{"compound": "AlGaRe2Si2", "space_group": "P4mm", "method": "PBEsol", "unit cell volume [Å³]": 80.95, "number of formula units Z": 1, "volume per atom [Å³]": 13.49}
{"compound": "fluorite CdF2", "space_group": "Fm-3m", "method": "OFR2", "unit cell volume (Z = 4) [Å³]": 154.7}
{"compound": "Al3NP2", "space_group": "P3m1", "method": "r2SCAN", "unit cell volume (Z = 1) [Å³]": 101.1}
{"compound": "KMnSe2", "space_group": "R3m", "method": "PBEsol", "remark": "not the ground state", "unit cell volume (hexagonal axes, 12 atoms) [Å³]": 280.7}
{"compound": "Ag2Cl8Ni3", "space_group": "C2/m", "method": "r²SCAN+U", "unit cell volume (26 atoms) [Å³]": 555.6}
{"compound": "CuFe3S5", "space_group": "Cc", "method": "r2SCAN", "unit cell volume (36 atoms) [Å³]": 718.6}
{"compound": "Cd3GeTe4", "space_group": "Pm-3m", "method": "rSCAN", "unit cell volume (Z = 1) [Å³]": 222.9}
{"compound": "Al3Ga2Ti", "space_group": "P-4m2", "method": "r²SCAN+SOC", "unit cell volume [Å³]": 99.65, "number of formula units Z": 1}